Calculated properties

| Formula | Space group | Method | ΔHf [eV per atom] |
|---|---|---|---|
| RbZnBi | P-6m2 | r²SCAN | -0.4 |